Computed values

SevenNet-0 (machine-learned potential) gives In2AlGaO6 [#8] a unit-cell volume of 246.6 Å³ and a number of formula units Z of 2.

r²SCAN predicts that YIr2Ga2 [P4/nmm] has a unit-cell volume (Z = 2) of 179.4 Å³.

r²SCAN predicts that Fe6AlGe [#123] has a unit-cell volume of 91.68 Å³, a number of atoms in the cell of 8 and a volume per atom of 11.46 Å³.

PBE predicts that Co3Ir [Imm2] has a unit-cell volume (Z = 2) of 95.62 Å³.

PET-MAD-S 1.6 (machine-learned potential) gives Ag2Pt2Ga [#71] a unit-cell volume (10 atoms) of 176.1 Å³.

r²SCAN gives Ra(N3)2 [#12] a unit-cell volume (Z = 4) of 509.9 Å³.

PBEsol gives YInRu2O7 [Imma] (remark: not the ground state; doubtful) a unit-cell volume of 503.7 Å³, a number of atoms in the cell of 44 and a volume per atom of 11.45 Å³.

r²SCAN predicts that tetragonal SrTiO3 [I4/mcm] has a unit-cell volume (20 atoms) of 239.6 Å³ and a volume per atom of 11.98 Å³.